| Crystal | Symmetry | Theory | Result |
|---|---|---|---|
| chalcopyrite silver aluminium selenide | - | r2SCAN meta-GGA | volume of the unit cell (Z = 4) 393.8 Å³; volume per atom 24.61 Å³ |
| SrInSn₂ | P4/mmm | r2SCAN meta-GGA | volume of the unit cell (Z = 1) 113.4 Å³ |
| PbBi6S10 | R-3m | PBE+D3(BJ) | volume of the unit cell (hexagonal axes, Z = 3) 1301 Å³; volume per atom 25.52 Å³ |
| YZn2Al | Amm2 | PET-OMat-S (machine-learned potential) | volume of the unit cell (Z = 4) 301.4 Å³ |
| zirconium nitride fluoride | P2₁/m | optB86b-vdW | volume of the unit cell 76.38 Å³; number of atoms in the cell 6 |
| Li₅Au₆Sn | Immm | r2SCAN meta-GGA | volume of the unit cell (Z = 2) 379.7 Å³; volume per atom 15.82 Å³ |
| Sn₄CSi₃ | Amm2 | r2SCAN meta-GGA | volume of the unit cell 388.5 Å³; number of atoms in the cell 16; volume per atom 24.28 Å³ |
| CaN4 | Pnma | DFT (PBEsol) | volume of the unit cell (Z = 4) 242.8 Å³ |
| AgFe₃O₆ | C2/m | r²SCAN+U | volume of the unit cell 250.2 Å³; number of formula units Z 2 |
| La₃Cu₃Sb₄ | I4̄3d | r²SCAN+rVV10 | volume of the unit cell (Z = 4) 952.4 Å³ |
| SrSm₂Zr₄F₂₄ | P4/mmm | PBE0 | volume of the unit cell 664.3 Å³; number of formula units Z 1 |
| Pd₂InAs | Pmn2₁ | PET-OMat-S (machine-learned potential) | volume of the unit cell (8 atoms) 146.1 Å³ |
| ordered W₀.₅Mo₀.₅Te₂ | Cm | PBE+D3(BJ) | volume of the unit cell 292.3 Å³; number of atoms in the cell 12 |
| wurtzite AlSb | P63mc | DFT-LDA | volume of the unit cell (4 atoms) 113.5 Å³ |
| Ti₂Co | I4/mmm | r2SCAN meta-GGA | volume of the unit cell (6 atoms) 86.64 Å³; volume per atom 14.44 Å³ |
| LaRhAl₅ | P4/mmm | vdW-DF | volume of the unit cell (Z = 1) 143.3 Å³ |
| Ti₃W₃Al₂C₄ | P3m1 | MACE-MPA-0 (machine-learned potential) | volume of the unit cell 147.8 Å³; number of formula units Z 1; volume per atom 12.31 Å³ |
| dhcp elemental silver | - | EAM (force field) | volume of the unit cell (4 atoms) 68.64 Å³ |
| Gd₂BiO₂ | I4/mmm | DFT (PBEsol) | volume of the unit cell 202.4 Å³; number of formula units Z 2; volume per atom 20.24 Å³ |
| MgZn₅O₆ | P3̄m1 | r2SCAN meta-GGA | volume of the unit cell 115.8 Å³; number of formula units Z 1 |
| Mg₂YSi₂ | I4/mmm | DFT (PBEsol) | volume of the unit cell 197.3 Å³; number of atoms in the cell 10 |
| AuTe₂I | Pmma | r2SCAN meta-GGA | volume of the unit cell (8 atoms) 255.7 Å³ |
| dhcp palladium | - | PET-OMat-S (machine-learned potential) | volume of the unit cell 61.42 Å³; number of atoms in the cell 4 |
| BaPt2O5 | Fmmm | r2SCAN meta-GGA | volume of the unit cell 964.5 Å³; number of formula units Z 8 |
| Mg₅Rh₄Pt | P4/mmm | r2SCAN meta-GGA | volume of the unit cell 148.6 Å³; number of formula units Z 1; volume per atom 14.86 Å³ |
| K₆CSe | C2/m | MACE-MPA-0 (machine-learned potential) | volume of the unit cell (16 atoms) 747.9 Å³ |
| Cd3Sb2 | Pn-3m | DFT (PBEsol) | volume of the unit cell (10 atoms) 301.4 Å³ |
| PbSn₄S₈ | R3̄m | r²SCAN+rVV10 | volume of the unit cell (hexagonal axes) 1036 Å³; number of formula units Z 3 |
| vacancy-ordered double perovskite cesium tin(IV) chloride | Fm3̄m | r2SCAN meta-GGA | volume of the unit cell (Z = 4) 1144 Å³ |
| Fe₂Pd₃Pt₃ | Pmmm | DFT (PBE) | volume of the unit cell 118.1 Å³; number of formula units Z 1 |
| SrAuP | P63/mmc | DFT (PBEsol) | volume of the unit cell (6 atoms) 134.9 Å³ |
| Ti₃VCN₃ | P4mm | HSE06 hybrid DFT | volume of the unit cell 74.00 Å³; number of atoms in the cell 8 |